Computed values

Calculations on YbCoO3 (space group Pnma) with r²SCAN+U yield a density of 9.21 g/cm³.
With r²SCAN+U, we obtain for 2H-CuFeO2 (space group P63/mmc) (calculated at 600 K) a lattice thermal conductivity along the a axis within a single 100 nm grain of 4.9 W/(m K), a κL along b in a single 100 nm grain of 4.9 W/(m K) and a grain-interior phonon thermal conductivity parallel to c at 100 nm grain size of 9.4 W/(m K).
With HSE06 hybrid DFT, we obtain for Fr2KI3 (space group P-3m1) (P-3m1-type order, 17% pairs of dissimilar atoms) a ΔE relative to the P-3m1 ordered structure (33% unlike pairs) of 0.427 meV atom⁻¹.
Calculations on a statistically disordered mixed crystal of Ti1.5Nb1.5Se4 (space group P63/m) with r2SCAN meta-GGA yield a mean abs. μ_spin in Ti spheres of 0.31 Bohr magnetons and a mean abs. μ_spin in Nb spheres of 0.08 Bohr magnetons.
With r2SCAN meta-GGA, we obtain for NaErS2 (space group R-3m) a valence-band separation Ev1 − Ev2 of 0.00 eV.
Calculations on Co8Au (space group I4/mmm) with r2SCAN meta-GGA yield a magnetic moment of 1.65 Bohr magnetons per atom.
With BEEF-vdW, we obtain for Rh3Al5 (space group P-6m2) (remark: doubtful) a DOS within ~0.2 eV of EF of 0.541 states/eV per atom.
With r²SCAN+D3(BJ), we obtain for PdPtSn2S8 (space group P-1) (+2.4% (100) biaxial strain) a lowest zone-centre optic mode frequency (negative when imaginary) of 77.17 1/cm.